First-principles data

Q: What does r2SCAN give for NiInTaSe3 [P21/m, #11]?
A: The plasma frequency is 0.70 eV, the root-mean-square Fermi velocity is 2.14 ×10⁵ m/s, the figure of merit ρ_0λ is 236 ×10⁻¹⁶ Ω m², the lowest plasma frequency ω_p is 0.36 eV, the largest principal plasma frequency is 1.06 eV and the ρλ along the most favorable axis is 108 ×10⁻¹⁶ Ω m².

Task: estimate the r2SCAN result for Nb5Mo4Cu [P4/mmm].
Answer: number of electrons in occupied 4d states per Nb atom 4.2, normalized first moment of the occupied Nb 4d projected density of states about E_F -2.16 eV, number of electrons in occupied 4d states per Mo atom 5.3, normalized first moment of the occupied Mo 4d projected density of states about E_F -2.05 eV, number of electrons in occupied 3d states per Cu atom 9.6 and normalized first moment of the occupied Cu 3d projected density of states about E_F -3.42 eV